- CoTi<sub>4</sub>Se<sub>8</sub> (C2/m, No. 12): DFT (r2SCAN) unit cell volume 532.0 Å³, number of formula units Z 2, volume per atom 20.46 Å³
- TaZn2Si (P4/mmm): DFT (r2SCAN) volume of the unit cell (4 atoms) 57.83 Å³
- cotunnite-type tin(II) chloride: r2SCAN+rVV10 unit cell volume 314.3 Å³, number of formula units Z 4
- CrSi (P63/mmc): DFT-PBE cell volume (Z = 2) 69.61 Å³
- TaPtGe (P4/nmm, No. 129): DFT (r2SCAN) unit-cell volume (6 atoms) 102.1 Å³, volume per atom 17.02 Å³
- VMoPd<sub>4</sub> (P4/mmm, No. 123): SevenNet-l3i5 (machine-learned potential) unit cell volume 90.08 Å³, number of formula units Z 1
- Ca<sub>2</sub>RuNbO<sub>6</sub> (I4/m, No. 87): SevenNet-l3i5 (machine-learned potential) unit cell volume 245.5 Å³, number of atoms in the cell 20, volume per atom 12.27 Å³
- SrMg<sub>2</sub>Nb<sub>2</sub>O<sub>8</sub> (R3m, No. 160): r2SCAN-L unit-cell volume (hexagonal axes) 541.1 Å³, number of atoms in the cell 39
- TbCrSi (Pnma, No. 62): DFT (r2SCAN) cell volume V 235.9 Å³, number of formula units Z 4
- Pb<sub>3</sub>BiF<sub>9</sub> (Pm-3m, No. 221): DFT (r2SCAN) cell volume (13 atoms) 202.9 Å³
- Ir<sub>8</sub>Pt (C2/m, No. 12): MACE-MPA-0 (machine-learned potential) unit-cell volume (18 atoms) 260.0 Å³
- ordered Sn<sub>0.5</sub>Ge<sub>0.5</sub>O<sub>2</sub> (Pmn2<sub>1</sub>, No. 31): SevenNet-0 (machine-learned potential) unit cell volume 133.7 Å³, number of atoms in the cell 12
- double perovskite Ba<sub>2</sub>YBiO<sub>6</sub> (Fm-3m, No. 225): DFT-PBE volume of the conventional unit cell 653.4 Å³, number of formula units Z 4
- PbCd<sub>2</sub>Te<sub>3</sub> (P3m1, No. 156): N12 unit cell volume 460.5 Å³, number of formula units Z 2
- Zr4ZnSi (P4/mcc): DFT (r2SCAN) unit cell volume (Z = 2) 237.0 Å³, volume per atom 19.75 Å³
- YSeS (P1, No. 1): r2SCAN+D3(BJ)-ATM cell volume (6 atoms) 146.9 Å³, volume per atom 24.48 Å³